Computed values

- RbNa2P (No. 225): r2SCAN+rVV10 density ρ 2.78 g cm⁻³, decomposition energy ΔEd (compound minus competing phases) 42 meV per atom, cohesive energy per atom 2.04 eV per atom
- TiGeO4 (Pmmm): r2SCAN density ρ 5.16 g cm⁻³, decomposition energy ΔEd (compound minus competing phases) 21 meV per atom, cohesive energy per atom 5.87 eV per atom
- MoAu3P2 (Pm): r2SCAN+rVV10 density ρ 12.83 g cm⁻³, decomposition energy ΔEd (compound minus competing phases) 40 meV per atom, cohesive energy per atom 4.34 eV per atom, electronic density of states at the Fermi level N(EF) 0.23 per eV per atom
- Cu4Mo5O17 (P-1): r2SCAN density ρ 5.35 g cm⁻³, decomposition energy ΔEd (compound minus competing phases) 1 meV per atom, cohesive energy per atom 5.26 eV per atom
- Pr3Si2S8Cl (No. 15): r2SCAN density ρ 3.84 g cm⁻³; vs expt.: density 3.972 g/cm³ (single crystal, X-ray density)
- ordered Hg0.5Cd0.5P2 (No. 14): r2SCAN+rVV10 density ρ 5.25 g cm⁻³, decomposition energy ΔEd (compound minus competing phases) 43 meV per atom, cohesive energy per atom 2.78 eV per atom
- amorphous Co63Fe26B11: r2SCAN (remark: a learned potential made the glass) density ρ 8.26 g cm⁻³
- ordered PtSn0.25Ge0.75Te (No. 146): r2SCAN+rVV10 density ρ 10.62 g cm⁻³, decomposition energy ΔEd (compound minus competing phases) 37 meV per atom, cohesive energy per atom 4.67 eV per atom
- SrNiN (No. 131): r2SCAN density ρ 5.36 g cm⁻³, cohesive energy per atom 4.38 eV per atom
- V2ReCo (No. 123): r2SCAN density ρ 11.09 g cm⁻³, decomposition energy ΔEd (compound minus competing phases) 32 meV per atom, cohesive energy per atom 5.67 eV per atom, electronic density of states at the Fermi level N(EF) 0.47 per eV per atom
- Ba4N2HBr (No. 166): r2SCAN density ρ 5.13 g cm⁻³, decomposition energy ΔEd (compound minus competing phases) 9 meV per atom, cohesive energy per atom 3.73 eV per atom
- LiPtBi (No. 216): r2SCAN density ρ 10.75 g cm⁻³, decomposition energy ΔEd (compound minus competing phases) 32 meV per atom, cohesive energy per atom 3.65 eV per atom, electronic density of states at the Fermi level N(EF) 0.46 per eV per atom